Simulation summary

Crystal & Symmetry & System & Theory & Anisotropic Eliashberg T_c (r2SCAN, with any spin-orbit correction) [K] \\
\hline
ScZrC2 & R-3m & spin-orbit: if heavy & anisotropic Eliashberg theory in r²SCAN & 2.8 \\